Simulation summary

formula	space group	system	functional	maximum first-shell bond length around scandium [angstrom]	volume change [%]
Zr$_{3}$Sc$_{3}$Rh$_{4}$In$_{6}$	Amm2	16 GPa	DFT-r2SCAN	3.159	-10.55